First-principles data

At the r2SCAN level, ZnEuSrN₂ (space group I4mm) shows an on-site magnetic moment m_Eu of 6.49 μB.
According to r2SCAN, Mg3NiPd2 (space group P4/mmm) has an on-site magnetic moment m_Ni of 0.31 μB.
At the r2SCAN level, RhNi₂Cr (space group P4/mmm) shows an on-site magnetic moment m_Cr of 2.63 μB, an on-site magnetic moment m_Ni of -0.56 μB and an on-site magnetic moment m_Rh of -0.43 μB.
At the r2SCAN+U level, CrNa₂KF₆ (space group P2₁/c) shows an on-site magnetic moment m_Cr of 2.40 μB.
At the r2SCAN level, Ni₅Co₄ (space group I4/m) shows an on-site magnetic moment m_Co of 2.01 μB.
According to r2SCAN, cubic double perovskite ReCrSr₂O₆ has an on-site magnetic moment m_Cr of 2.19 μB and an on-site magnetic moment m_Re of -0.82 μB.
At the r2SCAN level, Co₄Mn₄GeSi₃ (space group Pm) shows an on-site magnetic moment m_Ge of -0.09 μB.
At the r2SCAN level, ZnCuHfSc (space group F4̄3m) shows an on-site magnetic moment m_Sc of 0.22 μB, an on-site magnetic moment m_Hf of 0.22 μB and an on-site magnetic moment m_Cu of 0.06 μB.